Calculated properties

## AgBr$_4$Sc (space group P2/m, #10)
MACE-MPA-0+D3(BJ) (machine-learned potential) results
cell volume V: 170.5 Å³
number of atoms in the cell: 6

## Ca9In2O12 (space group P-1)
r2SCAN meta-GGA results
cell volume (Z = 1): 319.2 Å³

## TiCO3 (space group R-3c)
r2SCAN+U+rVV10 results
unit-cell volume (hexagonal axes, 30 atoms): 309.0 Å³

## Ni$_2$NpSi$_2$ (space group I4/mmm, #139)
GGA-PBE results
volume of the conventional unit cell: 149.6 Å³
number of atoms in the cell: 10
volume per atom: 14.96 Å³